DFT results

1. Ba4NdMn3O12 (space group R-3m): r2SCAN+U density of states at the Fermi level 0.59 per eV per atom
2. rhombohedral Ba2CaGa2 (space group R-3m): r2SCAN density of states at the Fermi level 0.46 per eV per atom
3. tetragonal Na4UTe5 (space group I4/m): r2SCAN+rVV10 density of states at the Fermi level 0.46 per eV per atom
4. tetragonal La2Co3RuAs4 (space group P-4m2): r2SCAN density of states at the Fermi level 0.52 per eV per atom
5. Sr3Ir2Ge2 (space group Pbcm): r2SCAN density of states at the Fermi level 0.41 per eV per atom
6. AgMnCrS4 (space group Imma): r2SCAN density of states at the Fermi level 0.13 per eV per atom
7. tetragonal HfAgGe (space group I4/mmm): r2SCAN density of states at the Fermi level 0.23 per eV per atom
8. tetragonal LaPd2PtGe (space group I4mm): r2SCAN density of states at the Fermi level 0.50 per eV per atom
9. orthorhombic YFeB4 (space group Pbam): r2SCAN density of states at the Fermi level 0.20 per eV per atom
10. tetragonal Sc5Mg4Zr (space group P4/mmm): r2SCAN density of states at the Fermi level 0.96 per eV per atom
11. CuAu3Al (space group C2/m): r2SCAN density of states at the Fermi level 0.29 per eV per atom
12. tetragonal FePt12Zn3 (space group P4/mmm): r2SCAN density of states at the Fermi level 0.78 per eV per atom
13. tetragonal Mg2Co5GaSi2 (space group P4/mbm): r2SCAN density of states at the Fermi level 0.32 per eV per atom
14. monoclinic Nb5Se8 (space group C2/m): r2SCAN density of states at the Fermi level 0.37 per eV per atom
15. rhombohedral BaAu3Si (space group R3m): r2SCAN density of states at the Fermi level 0.29 per eV per atom
16. TaRh2Pt (space group P4/mmm): r2SCAN density of states at the Fermi level 0.68 per eV per atom
17. orthorhombic Ir5Al6 (space group Immm): r2SCAN density of states at the Fermi level 0.23 per eV per atom
18. tetragonal Sc2MnGa8 (space group P4/mmm): r2SCAN density of states at the Fermi level 0.35 per eV per atom
19. monoclinic Ag5TeO5 (space group C2/m): r2SCAN density of states at the Fermi level 0.073 per eV per atom
20. orthorhombic Sc2SiS (space group Cmcm): r2SCAN density of states at the Fermi level 0.44 per eV per atom
21. Mg4In5Ga (space group P4/mmm): r2SCAN density of states at the Fermi level 0.37 per eV per atom
22. La6Ir2Se3S (space group C2/m): r2SCAN+rVV10 density of states at the Fermi level 0.57 per eV per atom
23. NdSe2 (space group P4/nmm): r2SCAN density of states at the Fermi level 0.15 per eV per atom
24. monoclinic K3Cu2PuCl9 (space group C2/m): r2SCAN+U+rVV10 density of states at the Fermi level 0.29 per eV per atom